First-principles data

YFe2N2 (P-3m1) / r2SCAN meta-GGA / density 6.38 g/cm³ / energy above competing phases 231 meV/atom / cohesive energy 5.22 eV/atom / states at Fermi level 0.18 per eV per atom
LiVO2 (Cm), NM calculation / r2SCAN+rVV10 / density 4.50 g/cm³ / cohesive energy 5.62 eV/atom; vs observed: LiVO2 (R-3m): density 4.4 g/cm³
Co8O2(AsO6)(AsO4)2 (P-1) / r2SCAN+U / density 5.43 g/cm³ / energy above competing phases 50 meV/atom; vs observed: Co8O2(AsO6)(AsO4)2 (cobalt aerugite, R-3m): density 5.32 g/cm³ (single crystal, X-ray density)
Cs2MgF4 (I4/mmm) / r2SCAN+rVV10 / density 4.85 g/cm³ / energy above competing phases -4 meV/atom / cohesive energy 4.39 eV/atom
Cu2Mn3O8 (C2/m) / r2SCAN+U / density 5.33 g/cm³ / energy above competing phases 10 meV/atom; vs observed: density 5.23 g/cm³ (monoclinic, single crystal, directly measured density, not X-ray)
CaFe4Au3O12 (Im-3) / r2SCAN meta-GGA / density 8.12 g/cm³ / energy above competing phases 36 meV/atom / cohesive energy 4.52 eV/atom / states at Fermi level 0.18 per eV per atom
MnOs2B2 (P4/mbm) / r2SCAN meta-GGA / density 14.37 g/cm³ / energy above competing phases 225 meV/atom / cohesive energy 6.44 eV/atom / states at Fermi level 0.39 per eV per atom
Rb2FeVO5 (P2_12_12_1) / r2SCAN meta-GGA / density 3.34 g/cm³ / energy above competing phases 16 meV/atom / cohesive energy 5.01 eV/atom
ThAsO (P4/nmm) / DFT (PBE) / density 9.28 g/cm³ / energy above competing phases 201 meV/atom / cohesive energy 6.39 eV/atom / states at Fermi level 0.73 per eV per atom
claudetite II (arsenic(III) oxide) (P2_1/c) / r2SCAN+D4 / density 3.92 g/cm³; vs observed: density 4020 kg/m³ (monoclinic (claudetite II))
ordered CoIn0.2Ga0.8 (P4/mmm) / r2SCAN meta-GGA / density 9.26 g/cm³ / cohesive energy 3.84 eV/atom / states at Fermi level 0.337 per eV per atom
Sn5N2Se10 (I-4) / r2SCAN meta-GGA / density 3.38 g/cm³ / energy above competing phases 57 meV/atom / cohesive energy 3.33 eV/atom
La4Y2OsCd2 (Immm) / r2SCAN meta-GGA / density 6.91 g/cm³ / cohesive energy 4.03 eV/atom / states at Fermi level 1.105 per eV per atom
CeThPoO6 (Cm) / r2SCAN meta-GGA / density 8.96 g/cm³ / energy above competing phases 37 meV/atom / cohesive energy 6.20 eV/atom
Na5AgSb2S6 (Pm) / r2SCAN meta-GGA / density 3.15 g/cm³ / cohesive energy 3.10 eV/atom
ordered Ba0.5Ca0.5SiN2 (P2_1) / r2SCAN meta-GGA / density 4.24 g/cm³ / energy above competing phases 67 meV/atom / cohesive energy 5.41 eV/atom